1. Ba4 Bi3 Li1 O12 (space group Im-3m): r2SCAN electron effective mass m* 0.34 m₀
2. β-Ga2O3, fluorine-for-oxygen substitution adjacent to an indium-for-gallium substitution: PBE0 Eb (isolated defects minus complex) for F_O^• + In_Ga^× → (F_O-In_Ga)^• 0.00 eV